Calculated properties

face-centered cubic iridium / GFN1-xTB (tight binding) / polycrystalline shear modulus in the Voigt-Reuss-Hill approximation 109.2 GPa / E$_{VRH}$ 279.4 GPa / elastic constant C$_{11}$ 349.9 GPa / elastic constant C$_{12}$ 141.9 GPa / elastic constant C$_{44}$ 112.7 GPa / Poisson's ratio (Hill) 0.280; vs measured: shear modulus = 214 GPa, Young's modulus = 530 GPa (fcc, 298 K, annealed), C11 = 580 GPa (single crystal, 300 K), C12 = 242 GPa (fcc, 298 K), C44 = 262 GPa (fcc), Poisson's ratio = 0.26 (fcc, 298 K, annealed)